With DFT (r2SCAN), we obtain for Zr2O (space group P-3m1) an unscreened Drude plasma frequency ħω_p of 4.26 eV, a smallest principal value of unscreened ħω_p of 3.44 eV, an energy of the lowest plasmon mode of 7.53 eV, a solar absorptance of an opaque sample of 47 %, a visible transmittance T<sub>vis</sub> at a film thickness of 10 nm of 28 % and a spectral width of the indefinite-permittivity range of 0.00 eV.